Bi2FeTiO6 (space group Pm) by r2SCAN+U → mean Fe spin magnetic moment including the spin polarization it induces 4 μB
SrAcCuO4 (space group Cmcm) by DFT (r2SCAN) → mean Cu spin magnetic moment including the spin polarization it induces 1.18 μB
Cr2VS4 (space group Cm) by DFT (r2SCAN) → mean V spin magnetic moment including the spin polarization it induces 2.3 μB
YSc2Te (space group Cmcm) by DFT (r2SCAN) → mean Y spin magnetic moment including the spin polarization it induces 0.24 μB, mean Sc spin magnetic moment including the spin polarization it induces 0.33 μB